Calculated properties

At the r²SCAN, for the best-conducting or the mean polarisation level, CaPdSb (space group F-43m) shows a lowest plasmon resonance energy (max-conductivity or avg. polarization) of 1.76 eV.
According to r²SCAN, for the best-conducting or the mean polarisation, cubic YPd2Tl (space group Fm-3m) (remark: above a zero of ε1 at 2.44 eV that is too damped to count) has a lowest plasmon resonance energy (max-conductivity or avg. polarization) of 10.84 eV.
At the PBE, for the best-conducting or the mean polarisation level, trigonal Ba2IrC2 (space group P-3m1) (wavelength: 633, thickness: 10) shows a lowest plasmon resonance energy (max-conductivity or avg. polarization) of 10.40 eV.
According to PBEsol, for the best-conducting or the mean polarisation, tetragonal CaMg3In4 (space group P4/mmm) (wavelength: 633, thickness: 10) has a lowest plasmon resonance energy (max-conductivity or avg. polarization) of 11.14 eV.